Crystal	Space group	Method	Result
chalcopyrite LiInS2	-	r²SCAN	cell volume 364.3 Å³; number of atoms in the cell 16
tetragonal CuPO2	P4mm	GGA-PBEsol	cell volume 41.44 Å³; number of formula units Z 1
tetragonal ZrHf4N5	I4/m	r²SCAN	cell volume 232.0 Å³; number of formula units Z 2; volume per atom 11.60 Å³
trigonal GaNbCGe	P3m1	MACE-MPA-0 (machine-learned potential)	cell volume (Z = 2) 136.0 Å³; volume per atom 17.00 Å³
ZnScGaO4	R3m	GGA-PBEsol	cell volume (hexagonal axes) 236.8 Å³; number of formula units Z 3
MgSc2Pd3	P-3m1	MACE-MPA-0 (machine-learned potential)	cell volume 210.5 Å³; number of atoms in the cell 12; volume per atom 17.54 Å³
orthorhombic La3Pd7Ge4	Immm	r²SCAN	cell volume 538.4 Å³; number of atoms in the cell 28
tetragonal Nb2CN	P4/mmm	PET-OMat-S (machine-learned potential)	cell volume 44.99 Å³; number of formula units Z 1
monoclinic Al2Ga2N2PAs	Cm	r²SCAN	cell volume 498.6 Å³; number of formula units Z 4
trigonal Rb3HgMn2Br9	P-3m1	r2SCAN+U+rVV10	cell volume (15 atoms) 470.4 Å³
tetragonal InGa4As2Sb3	I-4m2	GGA-PBEsol	cell volume (20 atoms) 544.8 Å³
GeSiO4	C2	rigid-ion Morse (force field)	cell volume 423.3 Å³; number of formula units Z 4
tetragonal Mn2Fe4Al3In3	I4/mmm	HSE	cell volume 395.4 Å³; number of formula units Z 2
matteuccite (NaHSO4·H2O)	-	r²SCAN	cell volume 425.6 Å³; number of formula units Z 4
Hf6O9N2	P1	GGA-PBE	cell volume (17 atoms) 213.0 Å³
trigonal NaMgAlB26C6N20	P3	r²SCAN	cell volume (Z = 1) 531.3 Å³